First-principles data

PBEsol run on tetragonal Sc2FeRu in P4/mmm finished: unit cell volume = 61.88 Å³, number of formula units Z = 1